Calculated properties

According to rVV10, ZrS2 (space group R-3m) has a lowest zone-centre optic mode frequency (negative when imaginary) of 23.73 cm^-1.
According to r2SCAN meta-GGA, Y3Sn4 (space group Cmcm) has a stiffness coefficient c11 of 103 GPa, a stiffness coefficient c12 of 45.5 GPa, a stiffness coefficient c13 of 47.5 GPa, a stiffness coefficient c22 of 121 GPa, a stiffness coefficient c23 of 40.1 GPa and a stiffness coefficient c33 of 105 GPa.
At the r2SCAN+rVV10 level, PbInSnBr5 (space group C2/c) shows an average net Bader charge per Pb atom of 1.20 e, an average net Bader charge per In atom of 0.75 e, an average net Bader charge per Sn atom of 1.16 e and an average net Bader charge per Br atom of -0.62 e.
According to r2SCAN with spin–orbit coupling, Fr4TlF5 (space group I4) has a r2SCAN E_g w/ SOC of 4.75 eV.